We ran DFT-PBEsol on LaNiAgGa (R3m) (at the lattice parameters of LaNiCuGa) and found that its minimum optical phonon frequency ω_min at the Γ point (imaginary modes negative) is 96.89 1/cm.
When CaLaPt₂Si₂ (P3̄m1) is calculated with DFT-r2SCAN, the ρλ along the worst axis is 37.3 ×10⁻¹⁶ Ω m².
We ran r2SCAN+U on the (102) facet of Ca₂FeO₃Cl (P4/nmm) (outermost layer half a plane of Cl, subsurface O, Fe, Ca, O, O, Cl, Ca, Ca, half a plane of Cl and O) and found that its γ_surf is 0.8 J/m^2.
When amorphous aluminum titanium lanthanum oxide (Ti/(Al+Ti+La) = 0.35, La/(Al+Ti+La) = 0.3) is calculated with DFT-r2SCAN (remark: a learned potential made the glass), the static dielectric constant ε_0 is 18.170.
When C incorporated on the O sublattice (C_O) in SbO₂F (Cc) (4a site at x = 0.24, y = 0.38, z = 0.26, in equilibrium with the competing phases the host would decompose into) is calculated with r2SCAN with HSE06 band edges (remark: further charges may be stable), the ΔE_f(q = +2) with the Fermi energy at the VBM is 3.64 eV, the ΔE_f(q = +1) with the Fermi energy at the VBM is 6.17 eV, the ΔE_f(q = 0) with the Fermi energy at the VBM is 8.44 eV, the ΔE_f(q = -1) with the Fermi energy at the VBM is 11.24 eV and the ΔE_f(q = -2) with the Fermi energy at the VBM is 14.11 eV.
We ran DFT-r2SCAN on MnFePt₆ (P4/mmm) and found that its heat of formation is -0.4 eV per atom.
When CaLa2Te4 (I-42d) is calculated with DFT-r2SCAN, the clamped-ion permittivity ε_∞ computed with the r2SCAN functional is 9.63.
We ran r2SCAN+rVV10 on Hf₃Ge₂ (110) on a CuAu₃ (111) substrate and found that its ideal work of separation is 3.39 J/m^2, its smallest cross-interface atomic separation is 2.29 Å and its work function of Hf₃Ge₂ minus that of CuAu₃ is -0.678 eV.
When RbSnH3 (Pnma) is calculated with DFT-r2SCAN, the heat of formation is -0.1 eV per atom.
When Y₃C₂Sb (P6₃/mmc) is calculated with DFT-r2SCAN, the 4d-projected electron count per Y site in the occupied bands is 1.9, the 2p-projected electron count per C site in the occupied bands is 3.3, the carbon 2p band centre (filled states only, Fermi level at zero) is -0.87 eV, the 5s-projected electron count per Sb site in the occupied bands is 1.7, the antimony 5s band centre (filled states only, Fermi level at zero) is -9.10 eV and the 5p-projected electron count per Sb site in the occupied bands is 3.5.
We ran DFT-r2SCAN on amorphous Fe-Co-P alloy (21 at.% Co and 20 at.% P, balance Fe) (remark: a learned potential made the glass) and found that its mass density is 7.355 g cm⁻³, its mean coordination is 12.185, its avg. bond length is 2.547 Å and its formation energy E_f is -0.121 eV per atom.
We ran PET-MAD-S 1.6 (machine-learned potential) on Ti₂PtPd (Cmmm) and found that its B_0 is 172 GPa.
We ran r2SCAN+rVV10 with HSE06 band edges on the K₂PtCl₆ (111)/cubic HfO₂ (111) interface and found that its E_v(K₂PtCl₆) - E_v(HfO₂) is -0.48 eV and its E_c(K₂PtCl₆) - E_c(HfO₂) is -2.99 eV.
When VSnS3Se (P3m1) (on the lattice of VPtS3Se) is calculated with SCAN+rVV10, the computed electronic band gap is 0.0 eV.
When Ni5ZnGa2 (I4/mmm) is calculated with DFT-r2SCAN, the ε″ (interband, 3 eV) is 7.6 and the ε″ (interband, 5 eV) is 11.
When vanadium incorporated on the Ge sublattice in cristobalite-like GeSe₂ (I4̄2d) (at the chemical potential limit most favorable to the defect) is calculated with r2SCAN+rVV10 with HSE06 band edges, the ΔE_f(q = +1) with the Fermi energy at the VBM is 0.47 eV, the ΔE_f(q = 0) with the Fermi energy at the VBM is 0.87 eV, the ΔE_f(q = -1) with the Fermi energy at the VBM is 2.19 eV, the ΔE_f(q = -2) with the Fermi energy at the VBM is 4.52 eV and the ΔE_f(q = -3) with the Fermi energy at the VBM is 7.02 eV.